alpha-SmB3O6 by r2SCAN meta-GGA => one-dimensional rms displacement of Sm atoms at 0 K 0.031 Å, one-dimensional rms displacement of B atoms at 0 K 0.051 Å, one-dimensional rms displacement of O atoms at 0 K 0.056 Å
Pd2Co2O7 (space group #227) by r2SCAN+U => one-dimensional rms displacement of Co atoms at 0 K 0.041 Å, one-dimensional rms displacement of Pd atoms at 0 K 0.029 Å, one-dimensional rms displacement of O atoms at 0 K 0.054 Å
Rb2UO2Cl4·2H2O (space group P-1) by r2SCAN meta-GGA => one-dimensional rms displacement of Rb atoms at 0 K 0.059 Å, one-dimensional rms displacement of U atoms at 0 K 0.039 Å, one-dimensional rms displacement of O atoms at 0 K 0.083 Å, one-dimensional rms displacement of H atoms at 0 K 0.177 Å, one-dimensional rms displacement of Cl atoms at 0 K 0.072 Å
ZnAlF5·2H2O (space group Imma) by r2SCAN meta-GGA => one-dimensional rms displacement of Zn atoms at 0 K 0.044 Å, one-dimensional rms displacement of Al atoms at 0 K 0.044 Å, one-dimensional rms displacement of O atoms at 0 K 0.079 Å, one-dimensional rms displacement of H atoms at 0 K 0.149 Å, one-dimensional rms displacement of F atoms at 0 K 0.062 Å
BaTeF6 (space group #43) by r2SCAN meta-GGA => one-dimensional rms displacement of Ba atoms at 0 K 0.040 Å, one-dimensional rms displacement of Te atoms at 0 K 0.039 Å, one-dimensional rms displacement of F atoms at 0 K 0.075 Å
BaPr2In2O7 (space group P42/mnm) by r2SCAN meta-GGA => one-dimensional rms displacement of Ba atoms at 0 K 0.039 Å, one-dimensional rms displacement of Pr atoms at 0 K 0.032 Å, one-dimensional rms displacement of In atoms at 0 K 0.032 Å, one-dimensional rms displacement of O atoms at 0 K 0.061 Å
scheelite-type ZnCaF4 by r2SCAN meta-GGA => one-dimensional rms displacement of Ca atoms at 0 K 0.048 Å, one-dimensional rms displacement of Zn atoms at 0 K 0.047 Å, one-dimensional rms displacement of F atoms at 0 K 0.067 Å
Rb2CaEuSb2 (space group P-4m2) by r2SCAN+rVV10 => one-dimensional rms displacement of Rb atoms at 0 K 0.063 Å, one-dimensional rms displacement of Ca atoms at 0 K 0.056 Å, one-dimensional rms displacement of Eu atoms at 0 K 0.041 Å, one-dimensional rms displacement of Sb atoms at 0 K 0.044 Å